PdCoO2(0001)/ferroelectric orthorhombic HfO2(210) interface | r²SCAN+rVV10 | shortest nearest-neighbor distance across the interface: 1.95 angstrom | interface dipole barrier: 0.196 eV
P213 CoSi(100) on Fd-3m ZnGa2O4(100) | r²SCAN+rVV10 | shortest nearest-neighbor distance across the interface: 1.68 angstrom | interface dipole barrier: -1.11 eV
BaCO3(100)/BeF2(10-10) interface | r²SCAN+rVV10 | shortest nearest-neighbor distance across the interface: 1.60 angstrom | interface dipole barrier: -1.78 eV